Calculated properties

Task: estimate the DFT-r2SCAN result for Mg3Ta2O8 [R-3m].
Answer: unit cell volume (hexagonal axes, 39 atoms) 466.3 Å³

Q: What does HISS give for SnGePt$_2$O$_8$ [No. 71]?
A: The unit cell volume is 251.6 Å³ and the number of formula units Z is 2.

Task: estimate the DFT-HSE06 result for BaLaAgO$_4$ [No. 107].
Answer: unit cell volume (Z = 2) 215.8 Å³

Q: What does PET-MAD-S 1.6+D3(BJ) (machine-learned potential) give for Ge$_2$SiN$_4$ [No. 11]?
A: The unit cell volume is 161.5 Å³, the number of formula units Z is 2 and the volume per atom is 11.54 Å³.

Q: What does DFT-r2SCAN give for CdZnTe2 [P-4m2]?
A: The unit cell volume is 254.3 Å³ and the number of atoms in the cell is 8.

Task: estimate the r2SCAN+rVV10 result for HgGa$_2$Ge$_2$Si$_4$Se$_2$ [No. 164].
Answer: unit cell volume (11 atoms) 258.3 Å³ and volume per atom 23.48 Å³

Q: What does HSE12s give for Sr2UNiO6 [Fm-3m]?
A: The unit cell volume (40 atoms) is 541.3 Å³.

Q: What does r2SCAN+rVV10 give for Pd$_4$Pt$_4$Bi [No. 139]?
A: The unit cell volume is 283.7 Å³ and the number of formula units Z is 2.

Task: estimate the DFT-PBE result for ordered CdS$_{0.5}$Se$_{0.5}$ [No. 123].
Answer: unit cell volume 88.38 Å³, number of atoms in the cell 4 and volume per atom 22.10 Å³

Q: What does r2SCAN+rVV10 give for NaSr$_2$IO$_6$ [No. 148]?
A: The unit cell volume (hexagonal axes, 30 atoms) is 398.4 Å³.

Task: estimate the rigid-ion Morse (force field) result for Mg$_5$ZnO$_6$ [No. 12].
Answer: unit cell volume (Z = 2) 226.8 Å³ and volume per atom 9.448 Å³

Q: What does DFT-r2SCAN give for IrCuO$_3$ [No. 12]?
A: The unit cell volume (Z = 4) is 226.7 Å³.

Task: estimate the DFT-PBEsol result for GeSb$_2$SeTe$_3$ [No. 44].
Answer: unit cell volume (14 atoms) 420.8 Å³

Q: What does PET-OMat-S (machine-learned potential) give for RuNiAu$_2$ [No. 99]?
A: The unit cell volume (4 atoms) is 60.35 Å³ and the volume per atom is 15.09 Å³.

Task: estimate the PET-OMat-S+D3(BJ) (machine-learned potential) result for MgSiN$_2$ [No. 160].
Answer: unit cell volume (hexagonal axes, 12 atoms) 129.4 Å³

Task: estimate the r2SCAN+rVV10 result for Mg$_4$Sb$_2$Te [No. 122].
Answer: unit cell volume 670.0 Å³ and number of formula units Z 4

Task: estimate the r2SCAN+U result for MnCrTi$_2$O$_6$ [No. 1].
Answer: unit cell volume (Z = 1) 108.0 Å³

Q: What does DFT-r2SCAN give for SrEuCl$_2$F$_2$ [No. 99]?
A: The unit cell volume is 117.7 Å³ and the number of atoms in the cell is 6.

Task: estimate the r2SCAN+rVV10 result for MgBeTe$_2$ [No. 122].
Answer: unit cell volume (Z = 4) 440.0 Å³ and volume per atom 27.50 Å³

Q: What does DFT-HSE06 give for Nb$_3$W$_5$ [No. 123]?
A: The unit cell volume is 131.5 Å³, the number of formula units Z is 1 and the volume per atom is 16.44 Å³.

Task: estimate the DFT-r2SCAN result for Sn$_5$S$_3$Te$_2$ [No. 71].
Answer: unit cell volume 552.1 Å³, number of formula units Z 2 and volume per atom 27.60 Å³

Task: estimate the r2SCAN+SOC result for BaAu$_3$Si [No. 107].
Answer: unit cell volume 224.1 Å³ and number of atoms in the cell 10

Task: estimate the DFT-r2SCAN result for Os4ZnGa6Si [P2].
Answer: unit cell volume 166.4 Å³ and number of formula units Z 1

Q: What does BLYP give for yellow-phase CsSnI$_3$?
A: The unit cell volume is 1060 Å³ and the number of formula units Z is 4.